Simulation summary

crystal; symmetry; theory; remark; result
hexagonal Pd2 Sn1; No. 194; DFT (r2SCAN); -; "unit cell volume 100.9 Å³; number of atoms in the cell 6; volume per atom 16.82 Å³"
monoclinic Be1 Ga1 Os2 V4; No. 6; DFT (r2SCAN); -; unit cell volume (8 atoms) 102.4 Å³
orthorhombic Al1 Zn3; No. 44; SOGGA; doubtful: it relaxed to a cell whose proportions differ from the given one's by over 8%; "unit cell volume 117.7 Å³; number of atoms in the cell 8"
trigonal Br2 C1 Cr2; No. 164; r2SCAN+rVV10; -; unit cell volume (5 atoms) 81.55 Å³
RbMgPS4; I-4; r2SCAN+rVV10; -; "unit cell volume 361.5 Å³; number of formula units Z 2"
tetragonal ordered Si1.5Ge0.5C; No. 119; SevenNet-l3i5 (machine-learned potential); doubtful: it relaxed to a cell whose proportions differ from the given one's by over 8%; "unit cell volume 162.8 Å³; number of atoms in the cell 12"
La2CdAl7; P4mm; DFT-LDA; -; "unit cell volume 206.4 Å³; number of formula units Z 1"
monoclinic S4 Te2 Tl1; No. 5; r2SCAN+rVV10; -; "unit cell volume 811.4 Å³; number of atoms in the cell 28"
rhombohedral O6 Ti1 Zn2 Zr1; No. 146; DFT (PBE); -; "unit cell volume (hexagonal axes) 340.7 Å³; number of formula units Z 3"
Cu4Cd3GeBi4; P-43m; PET-OMAD-S (machine-learned potential); -; "unit cell volume 261.1 Å³; number of formula units Z 1"
tetragonal Co1 Nb2 Ru1; No. 123; PET-OMat-S (machine-learned potential); -; "unit cell volume 61.35 Å³; number of atoms in the cell 4"
monoclinic As3 Cs2 P4 Tl1; No. 9; r2SCAN+rVV10; -; "unit cell volume (Z = 4) 1279 Å³; volume per atom 31.97 Å³"